CuAg2Zn (Imm2) by r²SCAN → average partial charge on copper by Bader partitioning 0.02 e, average partial charge on silver by Bader partitioning -0.15 e, average partial charge on zinc by Bader partitioning 0.29 e
C10H22O2Sn (P-1) by r2SCAN+rVV10 → average partial charge on tin by Bader partitioning 1.42 e, average partial charge on hydrogen by Bader partitioning 0.00 e, average partial charge on carbon by Bader partitioning 0.11 e, average partial charge on oxygen by Bader partitioning -1.23 e
GdRuB2 (Pnma) by r²SCAN → average partial charge on gadolinium by Bader partitioning 1.51 e, average partial charge on ruthenium by Bader partitioning -0.35 e, average partial charge on boron by Bader partitioning -0.58 e
La2Pt4InAl3 (P-4m2) by r²SCAN → average partial charge on lanthanum by Bader partitioning 1.66 e, average partial charge on platinum by Bader partitioning -2.24 e, average partial charge on indium by Bader partitioning 0.38 e, average partial charge on aluminum by Bader partitioning 1.76 e
FrFe2Cl8 (C2/m) by r2SCAN+U+rVV10 → average partial charge on francium by Bader partitioning 0.91 e, average partial charge on iron by Bader partitioning 1.60 e, average partial charge on chlorine by Bader partitioning -0.51 e
Y4InSn3 (Pmm2) by r²SCAN → average partial charge on yttrium by Bader partitioning 1.54 e, average partial charge on indium by Bader partitioning -1.40 e, average partial charge on tin by Bader partitioning -1.59 e
CuPH2Se4 (P1) by r²SCAN → average partial charge on copper by Bader partitioning 0.42 e, average partial charge on phosphorus by Bader partitioning 0.48 e, average partial charge on hydrogen by Bader partitioning -0.01 e, average partial charge on selenium by Bader partitioning -0.22 e
siliceous ferrierite (SiO2) (Immm) by r²SCAN → average partial charge on silicon by Bader partitioning 3.37 e, average partial charge on oxygen by Bader partitioning -1.69 e
La6Fe2Zn (Immm) by r²SCAN → average partial charge on lanthanum by Bader partitioning 0.68 e, average partial charge on iron by Bader partitioning -1.27 e, average partial charge on zinc by Bader partitioning -1.53 e
C12H20N6O2 (P-1) by r2SCAN+rVV10 → average partial charge on carbon by Bader partitioning 0.57 e, average partial charge on hydrogen by Bader partitioning 0.09 e, average partial charge on oxygen by Bader partitioning -1.28 e, average partial charge on nitrogen by Bader partitioning -1.00 e
Mg4NiAg (P4/mmm) by r²SCAN → average partial charge on magnesium by Bader partitioning 1.33 e, average partial charge on nickel by Bader partitioning -2.99 e, average partial charge on silver by Bader partitioning -2.34 e
Ca2Ni6As5 (I4/mmm) by r²SCAN → average partial charge on calcium by Bader partitioning 1.41 e, average partial charge on nickel by Bader partitioning 0.02 e, average partial charge on arsenic by Bader partitioning -0.59 e
Tb7IrBr12 (R-3) by r2SCAN+rVV10 → average partial charge on terbium by Bader partitioning 1.72 e, average partial charge on iridium by Bader partitioning -3.16 e, average partial charge on bromine by Bader partitioning -0.74 e
Sr3CaN2I2 (Cm) by r2SCAN+rVV10 → average partial charge on strontium by Bader partitioning 1.41 e, average partial charge on calcium by Bader partitioning 1.44 e, average partial charge on nitrogen by Bader partitioning -2.02 e, average partial charge on iodine by Bader partitioning -0.82 e
Pr2Pd2O5 (P42/m) by r²SCAN → average partial charge on praseodymium by Bader partitioning 2.20 e, average partial charge on palladium by Bader partitioning 0.77 e, average partial charge on oxygen by Bader partitioning -1.19 e
Sr7Os4O19 (C2/m) by r²SCAN → average partial charge on strontium by Bader partitioning 1.65 e, average partial charge on osmium by Bader partitioning 2.52 e, average partial charge on oxygen by Bader partitioning -1.14 e
Sc5Pt2Ga5 (C2/m) by r²SCAN → average partial charge on scandium by Bader partitioning 1.51 e, average partial charge on platinum by Bader partitioning -1.87 e, average partial charge on gallium by Bader partitioning -0.76 e
BaAg2Ga (R-3m) by r²SCAN → average partial charge on barium by Bader partitioning 1.26 e, average partial charge on silver by Bader partitioning -0.55 e, average partial charge on gallium by Bader partitioning -0.17 e
Cs2PbPoSe (P21/m) by r2SCAN+rVV10 → average partial charge on cesium by Bader partitioning 0.76 e, average partial charge on lead by Bader partitioning 0.51 e, average partial charge on polonium by Bader partitioning -0.91 e, average partial charge on selenium by Bader partitioning -1.12 e
Mg3Pt12Si (P4/mmm) by r²SCAN → average partial charge on magnesium by Bader partitioning 1.66 e, average partial charge on platinum by Bader partitioning -0.50 e, average partial charge on silicon by Bader partitioning 1.01 e
Ba2Mg5Zn12 (R-3m) by r²SCAN → average partial charge on barium by Bader partitioning 1.14 e, average partial charge on magnesium by Bader partitioning 1.41 e, average partial charge on zinc by Bader partitioning -0.77 e
Y2IrSn (P21/m) by r²SCAN → average partial charge on yttrium by Bader partitioning 1.64 e, average partial charge on iridium by Bader partitioning -2.19 e, average partial charge on tin by Bader partitioning -1.09 e
SrAg2Al (R-3m) by r²SCAN → average partial charge on strontium by Bader partitioning 1.41 e, average partial charge on silver by Bader partitioning -1.10 e, average partial charge on aluminum by Bader partitioning 0.78 e
Ti2TaTe6 (C2/m) by r2SCAN+rVV10 → average partial charge on titanium by Bader partitioning 1.46 e, average partial charge on tantalum by Bader partitioning 1.37 e, average partial charge on tellurium by Bader partitioning -0.72 e